Calculated properties

Q: What does SCAN give for TiHfGe2 [R-3m, No. 166]?
A: The unit cell volume (hexagonal axes) is 217.1 Å³, the number of atoms in the cell is 12 and the volume per atom is 18.09 Å³.

Task: estimate the EAM (force field) result for TiCoCu [I4mm] (remark: doubtful: it relaxed to a cell whose proportions differ from the given one's by over 8%).
Answer: unit cell volume 80.51 Å³ and number of atoms in the cell 6

Q: What does r2SCAN+rVV10 give for SrCuMnTe3 [Cmcm]?
A: The unit cell volume is 629.3 Å³, the number of formula units Z is 4 and the volume per atom is 26.22 Å³.

Task: estimate the DFT-r2SCAN result for Ba2CaP2O8 [C2/m, No. 12].
Answer: unit cell volume 429.5 Å³, number of atoms in the cell 26 and volume per atom 16.52 Å³

Task: estimate the DFT-r2SCAN result for LaLi2SbS4 [C2, No. 5].
Answer: unit cell volume 360.2 Å³ and number of atoms in the cell 16

Q: What does r2SCAN+U+rVV10 give for MoBrCl3 [P-1, No. 2]?
A: The unit cell volume (10 atoms) is 258.1 Å³ and the volume per atom is 25.81 Å³.

Q: What does r2SCAN+rVV10 give for TaNbW3 [I4mm]?
A: The unit cell volume is 165.0 Å³, the number of formula units Z is 2 and the volume per atom is 16.50 Å³.

Task: estimate the DFT-r2SCAN result for cubic ZrPbO3 [Pm-3m, No. 221].
Answer: unit cell volume 72.07 Å³ and number of formula units Z 1